Calculated properties

G₀W₀@r2SCAN, with spin-orbit coupling where it matters, averaged at 300 K, over all directions gives ordered GaSb<sub>0.5</sub>As<sub>0.5</sub> in Pmn2<sub>1</sub>, #31 (start: r²SCAN, carriers: holes) a G₀W₀ mean hole effective mass m<sub>h</sub>* of 0.20 m₀.